r2SCAN meta-GGA predicts that Y₃IrIn₃Si₂ (space group No. 189) has a mean interband ε2 from 800 to 2500 nm of 11.
r2SCAN meta-GGA gives a neutral Rh-site vacancy in RhPt₃ (space group No. 139) a change of the net moment by a vacancy of -4.3 μB.
r2SCAN+rVV10 predicts that C10H8O3 (space group P-1) has an energy above hull of 238 meV/atom, a cohesive energy of 5.22 eV/atom and a density of 1.56 g/cm³.
r2SCAN shifted to the HSE06 gap predicts that K₃NaV₂O₇ (space group No. 12) has a refractive index at long wavelengths of 1.77, an electronic permittivity of 3.15, a refractive index at 589 nm of 1.81, a birefringence at long wavelengths of 0.112, a birefringence at 589 nm of 0.119 and a Abbe number of 29.
r2SCAN with HSE06 band edges predicts that interstitial In in In₂Si₂O₇ (space group No. 12) (remark: further charges may be stable) has a transition level above valence band (+3/+1) of 3.02 eV and a transition level below conduction band (+3/+1) of 1.70 eV.
HSE06 hybrid DFT predicts that BaSr3O4 (space group Pm-3m) (-1% biaxial strain in the (001) plane) has a lowest optical phonon at the zone centre (negative if imaginary) of 76.34 cm⁻¹.
r2SCAN meta-GGA predicts that NaLi₅Zn₃S₆ (space group No. 157) has a density of 2.86 g/cm³, an energy above competing phases of 30 meV/atom and a cohesive energy of 3.32 eV/atom.
r2SCAN meta-GGA predicts that Sc₃TiRu₄ (space group No. 166) has a states at the Fermi level per eV per atom of its element (Sc 3d) of 0.46, a states at the Fermi level per eV per atom of its element (Ti 3d) of 0.59 and a states at the Fermi level per eV per atom of its element (Ru 4d) of 0.53.
r2SCAN+rVV10 gives C₂₀H₃₁N₈O₁₁V₃Zn₂ (space group No. 1) a shear modulus of 8.7 GPa, a Young's modulus of 22.9 GPa, a Poisson ratio of 0.31, a density of 1.98 g/cm³, a hydrostatic bulk modulus of 18.4 GPa and a universal anisotropy index of 2.5.
r2SCAN meta-GGA predicts that La2NiSi3 (space group Fmmm) has a bulk modulus of 95 GPa.
r2SCAN meta-GGA predicts that La₂MgRh₄As₃ (space group No. 115) has a states at the Fermi level of 0.43 per eV per atom.
r2SCAN meta-GGA predicts that dilute Sc on the W site in ζ-Fe2N-type W₂C (remark: with a chemical potential of 0.0 eV for the replaced atom) has a heat of solution from its element of -1.54 eV.